Computed values

With r²SCAN+U, we obtain for the monoclinic Rb$_{2}$NaMnO$_{4}$(10-1) surface in P2$_{1}$/m (outermost layer Rb, subsurface O, from the bulk band edges) a surface ionization energy of 3.17 eV.
Calculations on the rhombohedral La$_{3}$YO$_{6}$(21-34) surface in R-3 (outermost layer LaO, subsurface LaO and La$_{2}$Y$_{2}$O$_{8}$, from the bulk band edges) with r2SCAN meta-GGA yield a surface ionization energy of 4.75 eV.
Calculations on a two-dimensional crystal of ordered GaTe$_{0.5}$Se$_{0.5}$ with DFT (PBEsol) (remark: doubtful) yield an ionization energy of 5.39 eV.
With r²SCAN+U, we obtain for the monoclinic CaLaCrTiO$_{6}$(010) surface in Pc a surface ionization energy of 5.37 eV.
With HSE06 hybrid DFT, we obtain for the (210) surface of Zn2Ge3O8 in P4332 (ending in O (out of 4 O) over O, half a plane of Zn, Ge2O3, 3 O (out of 4 O) and 2 Zn, from the bulk band edges) a surface ionization energy of 9.00 eV.
Calculations on the (001) facet of dolerophanite (copper oxysulfate) (outermost layer O, subsurface S, from the bulk band edges) with HSE06 hybrid DFT yield a surface ionization energy of 9.80 eV.
Calculations on the (010) surface of Cd3SSeTe in Cc (3.8 Å film) with r²SCAN+D4 yield a surface ionization energy of 5.75 eV.
Calculations on the (100) facet of kosmochlor (NaCrSi$_{2}$O$_{6}$) (outermost layer half a layer of NaCr, subsurface O, from the bulk band edges) with HSE06 hybrid DFT yield a surface ionization energy of 5.19 eV.
With r2SCAN meta-GGA, we obtain for the trigonal Sr$_{9}$Sn$_{3}$O$_{2}$(0001) surface in P-3m1 (outermost layer Sr$_{3}$Sn, subsurface O, Sr$_{3}$Sn and O, from the bulk band edges) a surface ionization energy of 3.31 eV.
With r2SCAN meta-GGA, we obtain for the orthorhombic Sr$_{2}$Cu$_{3}$O$_{5}$(001) surface in Immm (outermost layer Cu, subsurface O, from the bulk band edges) a surface ionization energy of 4.94 eV.
With r2SCAN meta-GGA, we obtain for the monoclinic La$_{4}$Cu$_{3}$MoO$_{12}$(100) surface in P2$_{1}$/m (outermost layer O, subsurface Cu, MoO$_{4}$ and 2 O, from the bulk band edges) a surface ionization energy of 6.25 eV.
With r2SCAN meta-GGA, we obtain for the orthorhombic KBaAsO$_{4}$(001) surface in Pnma (outermost layer Ba, subsurface 2 O, from the bulk band edges) a surface ionization energy of 5.04 eV.
With HSE06 hybrid DFT, we obtain for the (100) surface of C2H20CuLi2N6O22P6 in P-1 (ending in H2O over O, from the bulk band edges) a surface ionization energy of 7.64 eV.
Calculations on the (110) surface of inverse trirutile Cr2WO6 in P42/mnm with r2SCAN meta-GGA yield a surface ionization energy of 6.50 eV.
Calculations on the (20-1) surface of FeMo2S4 in C2/c (ending in half a plane of S over Mo, Mo, half a plane of S, half a plane of S, 2 S and 2 S, from the bulk band edges) with r2SCAN meta-GGA yield a surface ionization energy of 4.98 eV.
Calculations on the orthorhombic SrCaTi$_{2}$O$_{6}$(100) surface in Pmc2$_{1}$ (outermost layer O, subsurface Ti, from the bulk band edges) with r2SCAN meta-GGA yield a surface ionization energy of 6.75 eV.